First-principles data

Calculations on Kr (#166) with r2SCAN+D3(BJ) yield a structural energy difference ΔE relative to the hcp phase of 0.00 meV per atom.